Simulation summary

[r2SCAN] Fe2Zr4N in Fd-3m, no. 227: d ln μ/d ln V of the magnetic moment μ = 1.53, bulk modulus = 135 GPa
[r2SCAN] V4CrS8 in P63/mmc, no. 194: d ln μ/d ln V of the magnetic moment μ = 3.96, bulk modulus = 64.8 GPa
[r²SCAN+U] Ni2O5P in Pnma, no. 62: d ln μ/d ln V of the magnetic moment μ = 0.64
[r2SCAN] Rh6NiV5 in Immm, no. 71: d ln μ/d ln V of the magnetic moment μ = 5.55, bulk modulus = 239 GPa
[r2SCAN] Ti5Co4In in P4/mmm: d ln μ/d ln V of the magnetic moment μ = 1.75, bulk modulus = 137 GPa
[r2SCAN] Ga4Ru3Y2 in Fmmm, no. 69: d ln μ/d ln V of the magnetic moment μ = 1.64, bulk modulus = 113 GPa
[r2SCAN] ZnCuLa2Si2 in P-6m2, no. 187: d ln μ/d ln V of the magnetic moment μ = -2.90, bulk modulus = 82.0 GPa
[r2SCAN] HfWMn4 in F-43m: d ln μ/d ln V of the magnetic moment μ = 1.60, bulk modulus = 114 GPa
[r2SCAN] PtCo4 in I4/m, no. 87: d ln μ/d ln V of the magnetic moment μ = 0.46, bulk modulus = 206 GPa
[r2SCAN] Zn3ZrSc2 in P-3m1, no. 164: d ln μ/d ln V of the magnetic moment μ = 3.96, bulk modulus = 90.7 GPa
[r2SCAN] TiCuAl in Imma: d ln μ/d ln V of the magnetic moment μ = 0.69, bulk modulus = 133 GPa
[r2SCAN] SnY in Cmcm, no. 63: d ln μ/d ln V of the magnetic moment μ = 0.54, bulk modulus = 67.9 GPa
[r²SCAN+U] Co4MgP12O36 in P1, no. 1: d ln μ/d ln V of the magnetic moment μ = 0.00, bulk modulus = 81.2 GPa
[r²SCAN+rVV10] CrGeOS in Amm2: d ln μ/d ln V of the magnetic moment μ = 0.40, bulk modulus = 43.8 GPa
[r2SCAN] Zr4CoPdP2 in Pm: d ln μ/d ln V of the magnetic moment μ = 5.13, bulk modulus = 151 GPa
[r2SCAN] Zr2CrLaN4 in Cmcm, no. 63: d ln μ/d ln V of the magnetic moment μ = 1.82, bulk modulus = 195 GPa
[r2SCAN] Cu4S2Cl5 in P-1, no. 2: d ln μ/d ln V of the magnetic moment μ = 0.18, bulk modulus = 17.7 GPa
[r²SCAN+rVV10] Sr3CaNi2 in C2/m: d ln μ/d ln V of the magnetic moment μ = 0.32
[r2SCAN] Cu3CaBa2O6 in P4/mmm, no. 123: d ln μ/d ln V of the magnetic moment μ = 3.95, bulk modulus = 84.9 GPa
[r²SCAN+U] distorted infinite-layer FeCaO2: d ln μ/d ln V of the magnetic moment μ = 0.09, bulk modulus = 97.9 GPa
[r2SCAN] GaPtCoTi in F-43m, no. 216: d ln μ/d ln V of the magnetic moment μ = 0.15, bulk modulus = 189 GPa
[r2SCAN] Pd9FeZr2 in P4/mmm, no. 123: d ln μ/d ln V of the magnetic moment μ = 0.14, bulk modulus = 184 GPa
[r²SCAN+U] V2Al2O7 in C2/c, no. 15: d ln μ/d ln V of the magnetic moment μ = 0.06, bulk modulus = 128 GPa
[r²SCAN+rVV10] CeNaSe2 in R-3m, no. 166: d ln μ/d ln V of the magnetic moment μ = 0.07, bulk modulus = 37.7 GPa
[r2SCAN] Ni13Al2 in P-1: d ln μ/d ln V of the magnetic moment μ = 1.51, bulk modulus = 204 GPa
[r2SCAN] Mg2MnB6 in Pbam: d ln μ/d ln V of the magnetic moment μ = 1.42, bulk modulus = 173 GPa
[r2SCAN] CoCeSb2 in P4/nmm, no. 129: d ln μ/d ln V of the magnetic moment μ = 1.09
[r2SCAN] RhBi2CaO6 in P21/c, no. 14: d ln μ/d ln V of the magnetic moment μ = 0.01, bulk modulus = 74.6 GPa
[r2SCAN] NiMnLa2Si4 in Amm2, no. 38: d ln μ/d ln V of the magnetic moment μ = 0.62, bulk modulus = 99.7 GPa
[r2SCAN] Cr2AlMnSe6 in R3, no. 146: d ln μ/d ln V of the magnetic moment μ = 0.59, bulk modulus = 78.9 GPa
[r2SCAN] Fe5Ga2Al in I4/mmm: d ln μ/d ln V of the magnetic moment μ = 0.76, bulk modulus = 132 GPa
[r2SCAN] NiCeSi2 in Cmcm, no. 63: d ln μ/d ln V of the magnetic moment μ = 4.25, bulk modulus = 103 GPa